cubic Laves phase NdPt₂ | DFT-PBEsol | net magnetic moment μ: 1.1 μ_B/atom [experiment: saturation moment per atom 0.703 μB]
Ga₂RhC₄O₄Cl₇ (space group P1̄) | r2SCAN+rVV10 | heat of formation: -1.0 eV atom⁻¹
In2AlP3 (space group I-4m2) | DFT-r2SCAN | mass per unit volume: 4.06 g/cc | E_compound − E_competing phases: 15 meV/atom | cohesive energy: 3.58 eV atom⁻¹
MgRuPtGa (space group F4̄3m) | DFT-r2SCAN | Fermi-level DOS projected onto Ru 4d orbitals (per eV per Ru atom): 0.70 | Fermi-level DOS projected onto Pt 5d orbitals (per eV per Pt atom): 0.14 | Fermi-level DOS projected onto Ga 4s orbitals (per eV per Ga atom): 0.032 | Fermi-level DOS projected onto Ga 4p orbitals (per eV per Ga atom): 0.16
C8H6ClN3O2S4 (space group P-1) | r2SCAN+rVV10 | modulus of elasticity in shear: 4.9 GPa | Young's modulus (Y): 13.1 GPa | Poisson's ratio ν: 0.33 | mass per unit volume: 1.79 g/cc | bulk modulus B: 11.5 GPa | elastic anisotropy index Aᵁ: 3.6
SiP (space group R-3m), electrons | HSE06 + SOC | thermopower at 300 K for a doping level of 1e+18 cm⁻³: -548 μV K⁻¹ | thermopower at 300 K for a doping level of 1e+19 cm⁻³: -352 μV K⁻¹ | thermopower at 300 K for a doping level of 1e+20 cm⁻³: -172 μV K⁻¹ | thermopower at 300 K for a doping level of 1e+21 cm⁻³: -65 μV K⁻¹
Mg₂Ti₂WN₅ (space group P6₃/mmc) | DFT-r2SCAN | width of the energy window where the principal components of Re ε differ in sign: 0.59 eV | CIELAB chroma: 6 | CIELAB L*: 58 | a*: 3 | b*: -5 | lowest of the three principal plasma energies: 0.54 eV
ZnSe₂O₅ (space group Pbcn), electron transport | r2SCAN + SOC | thermopower at 900 K for a doping level of 1e+18 cm⁻³: -703 μV K⁻¹ | thermopower at 900 K for a doping level of 1e+19 cm⁻³: -505 μV K⁻¹ | thermopower at 900 K for a doping level of 1e+20 cm⁻³: -309 μV K⁻¹ | thermopower at 900 K for a doping level of 1e+21 cm⁻³: -134 μV K⁻¹
Mg₆Sn₂Ge (space group Immm) | DFT-r2SCAN | heat of formation: -0.3 eV atom⁻¹
Sc₃As₂Se (space group Immm) | DFT-HSE06 | wavenumber of the lowest-lying optical phonon at the Brillouin zone centre (negative if imaginary): 113.2 1/cm
NaCa2Si3O8(OH) (space group P-1), Al on Si's site, site 2i at 0.15 0.55 0.78 | r2SCAN with HSE06 band edges | acceptor level (−1/0) above Ev: 1.09 eV | acceptor level (−1/0) below Ec: 5.67 eV
Na₂CuAsS₄ (space group I4̄) | DFT-r2SCAN | n-type DOS effective mass: 3.3 m_e | effective density of states in the conduction band at 300 K: 1.5e+20 cm⁻³ | splitting between the lowest and second-lowest conduction bands: 1.35 eV | valence-band hole effective mass: 3.5 m_e | density of states effective mass of holes: 4.0 m_e | hole effective density of states (Nv) at 300 K: 2e+20 cm⁻³
Bi₂MgSe₄ (space group Fd3̄m) | r2SCAN+rVV10 | calculated bandgap energy: 1.6 eV
WV₂Re₂Al (space group Pm), superlattice with 2/2 periodicity | DFT-r2SCAN | mass per unit volume: 12.81 g/cc | average nearest-neighbor distance: 2.603 Å | a-axis lattice constant: 4.977 Å | lattice constant b: 5.038 Å | cell length c: 7.083 Å | lattice angle β of the conventional cell: 90.08 deg
ordered Sc₂Ge₀.₇₅Si₀.₂₅Te (space group R3̄m) | DFT-r2SCAN | mean ε2 over 800–2500 nm (interband only, no Drude term): 14
TiGe2 (space group P6222) | DFT-r2SCAN (remark: metallic, and in good metals electrons carry most of the heat) | Pugh ratio (K/G): 1.27 | longitudinal speed of sound: 6.15 km/s | transverse elastic wave velocity vt: 3.81 km/s | average sound velocity: 4.20 km/s | characteristic Debye temperature Θ: 499 K | minimum lattice thermal conductivity: 1.2 W/m·K
Cs2MgSnS4 (space group I-4) | r2SCAN + SOC | VB spin splitting: 15 meV | conduction-electron spin splitting: 0.00 meV
Ta₁₄NbW (space group Cmmm) | DFT-r2SCAN | volume per atom: 18 Å^3/atom
Sr₂Sc₂O₂S₃ (space group C2/m) | DFT-r2SCAN | wavenumber of the lowest-lying optical phonon at the Brillouin zone centre (negative if imaginary): 92.53 1/cm | average high-frequency dielectric constant: 4.967 | isotropically averaged refractive index n(λ → ∞): 2.229
Mg₂TiIr₅Si₂ (space group P4/mbm) | DFT-r2SCAN | worst-axis ρ0λ: 87.0 ×10⁻¹⁶ Ω m²
Ba₂CaPdO₆ (space group Fm3̄m) | DFT-r2SCAN | heat of formation: -2.0 eV atom⁻¹
RbZn(HSeO₃)₂Br (space group P2/c), electron transport | r2SCAN + SOC | maximum PF/τ at 300 K: 5.4 ×10¹⁰ W/(m K² s) | maximum PF/τ at 600 K: 13 ×10¹⁰ W/(m K² s)
NaCl-type CaSe, N_Se defect | r2SCAN+rVV10 with HSE06 band edges | E_ZPL (electron capture, initial charge 0): 2.12 eV | relaxation energy E_rel (electron capture, initial charge 0): 0.90 eV | average phonon energy ⟨ħω⟩ for electron trapping at a defect of charge 0: 25 meV | S (Huang–Rhys, lower bound) for e⁻ capture at q = 0: 36.3 | classical electron capture barrier for charge state 0: 0.41 eV | vertical emission energy for radiative electron capture by the 0 state: 1.22 eV
ScHfCu₂Al₄ (space group Amm2) | DFT-r2SCAN | mean Bader charge on scandium atoms: 1.48 e | mean Bader charge on hafnium atoms: 1.24 e | mean Bader charge on copper atoms: -2.49 e | mean Bader charge on aluminum atoms: 0.57 e